Simulation summary

1. VPd6Al [Fm-3m]: r2SCAN ρ 10.23 g/cm^3, energy relative to the most stable decomposition products 23 meV atom⁻¹, atomization energy per atom 4.55 eV/atom, density of states at the Fermi level 0.76 per eV per atom
2. amorphous 49.3In2O3–50.7SnO2 (mol%): r²SCAN+rVV10 (remark: a learned potential made the glass) mass density 6.731 g/cm^3, elastic modulus 107.515 GPa, average coordination number of the cations 5.683, average bond distance 2.126 angstrom, formation energy E_f -1.775 eV/atom
3. amorphous Sn63Zn32Zr5 oxide: r²SCAN+rVV10 (remark: a learned potential made the glass) mass density 6.169 g/cm^3, elastic modulus 110.919 GPa, average coordination number of the cations 5.369, average bond distance 2.048 angstrom, formation energy E_f -1.801 eV/atom
4. PdSbAs [Pmn21]: r2SCAN ρ 7.868 g/cm^3, average distance from each atom to its closest neighbor 2.556 angstrom, a 3.951 angstrom, unit-cell edge length b 5.119 angstrom, c-axis length 6.325 angstrom, Pd-site bond length averaged over the 6 nearest neighbours 2.604 angstrom
5. InZr2C MAX phase, spin-restricted: r2SCAN ρ 6.98 g/cm^3, atomization energy per atom 6.18 eV/atom, density of states at the Fermi level 0.256 per eV per atom [measured: InZr2C (P63/mmc): density 7.1 g/cm³ (theoretical density from lattice parameters)]
6. Pt3Co [Pm-3m], +1.5% isotropic strain within the (001) plane: r2SCAN ρ 18.22 g/cm^3, average distance from each atom to its closest neighbor 2.735 angstrom, shortest Co–neighbor distance in the first coordination shell 2.735 angstrom, longest Co–X distance (X = first-shell neighbor) 2.778 angstrom, (001) out-of-plane strain -1.696 %
7. ordered Cs2Sr2As0.5P0.5Bi [I4mm]: r2SCAN ρ 4.295 g/cm^3, average distance from each atom to its closest neighbor 3.376 angstrom, a 7.909 angstrom, c-axis length 17.38 angstrom, avg. distance from As to its 4 NNs 3.171 angstrom, avg. distance from P to its 4 NNs 3.086 angstrom
8. Ga10NiCe2 [I4/mmm]: r2SCAN ρ 7.10 g/cm^3, energy relative to the most stable decomposition products -12 meV atom⁻¹, atomization energy per atom 3.66 eV/atom, density of states at the Fermi level 0.23 per eV per atom